When Na2B14P2O4N15H3 (space group P-1) is calculated with r2SCAN+rVV10, the unit-cell volume (Z = 2) is 823.2 Å³.
When ScMnB4 (space group #65) is calculated with r2SCAN, the unit-cell volume is 210.7 Å³, the number of formula units Z is 4 and the volume per atom is 8.780 Å³.
When Tm2Ru (space group #140) is calculated with r2SCAN, the unit cell volume is 274.1 Å³ and the number of formula units Z is 4.
We ran PBEsol on Ga4N2AsSb (space group #115) and found that its volume of the conventional unit cell is 140.8 Å³ and its number of formula units Z is 1.
When Cs2CoS2 (space group #72) is calculated with MACE-MPA-0 (machine-learned potential) (remark: doubtful: it relaxed to a cell whose proportions differ from the given one's by over 8%), the volume of the unit cell is 661.8 Å³ and the number of formula units Z is 4.
We ran revTPSS on AlCl3 (space group C2/m) (remark: it relaxed far from the starting structure) and found that its unit cell volume is 456.5 Å³ and its number of atoms in the cell is 16.
We ran PBEsol on W2PdPt5 (space group #21) and found that its cell volume is 238.7 Å³, its number of atoms in the cell is 16 and its volume per atom is 14.92 Å³.
When Cu2Hg2SnO5 (space group #1) is calculated with r2SCAN+rVV10, the unit cell volume is 1046 Å³, the number of formula units Z is 8 and the volume per atom is 13.08 Å³.
When LaCuSe2 (space group R-3m) is calculated with optPBE-vdW, the conventional cell volume (hexagonal axes, Z = 3) is 409.8 Å³.
We ran r2SCAN on Ba2Pd4Bi3As (space group #107) and found that its unit cell volume is 531.1 Å³ and its number of atoms in the cell is 20.
When Cd2Zr3O8 (space group #12) is calculated with PBEsol, the volume of the unit cell (26 atoms) is 364.0 Å³.
When BaPtTe (space group #194) is calculated with PET-OMAD-S (machine-learned potential), the unit cell volume is 169.2 Å³ and the number of formula units Z is 2.
We ran r2SCAN on WMoN (space group #109) and found that its unit cell volume is 143.9 Å³ and its number of formula units Z is 4.
We ran r2SCAN on CuRh2Te4 (space group C2/m) and found that its unit cell volume is 314.4 Å³ and its number of formula units Z is 2.
We ran PBE+D3(BJ) on LiBi8InTe14 (space group P2/m) and found that its volume of the unit cell is 773.6 Å³ and its number of formula units Z is 1.
When breithauptite (NiSb) (space group P63/mmc) is calculated with r2SCAN+rVV10, the unit cell volume (Z = 2) is 67.89 Å³.